r2SCAN predicts that TiTa2Mo in P4/mmm has an E_hull of 63 meV/atom, an E_coh per atom of 6.61 eV atom⁻¹, a Fermi-level density of states of 1.12 per eV per atom, a band-structure Sommerfeld coefficient γ_band of 10.60 mJ/(mol K²), a mass density of 12.25 g/cm^3 and a heat of formation with spin-orbit effects included of -0.065 eV atom⁻¹. r2SCAN predicts that C2GeHf4Zn in P-6m2 has an E_hull of 90 meV/atom, an E_coh per atom of 6.51 eV atom⁻¹, a Fermi-level density of states of 0.37 per eV per atom, a band-structure Sommerfeld coefficient γ_band of 7.04 mJ/(mol K²), a mass density of 11.32 g/cm^3 and a heat of formation with spin-orbit effects included of -0.757 eV atom⁻¹. r2SCAN+rVV10 predicts that KPb2(CO3)2F in P63/mmc has a CV at 50 K of 73 J/(mol K), a CV at 100 K of 138 J/(mol K), a CV at 200 K of 186 J/(mol K), a CV at 298 K of 212 J/(mol K), a CV at 600 K of 259 J/(mol K) and a CV at 1000 K of 281 J/(mol K). PBEsol+DMFT predicts that C4Nb2TaTi in P2/m (+3.6% shear deformation between [100] and [010]) has a linear specific heat coefficient γ of 7.336 mJ/(mol K²).